CaNi3Al2 in P6/mmm by LDA => polycrystalline shear modulus in the Voigt-Reuss-Hill approximation 75.17 GPa, Young's modulus (Voigt–Reuss–Hill average) 189.1 GPa, C11 209.8 GPa, C12 66.44 GPa, C13 91.41 GPa, C33 268.7 GPa